Computed values

r²SCAN predicts that the 99Ru Mössbauer parameters of tetragonal Zr3Ru4Ga (P4/mmm) has a mean isomer shift against Ru metal of -0.21 mm/s.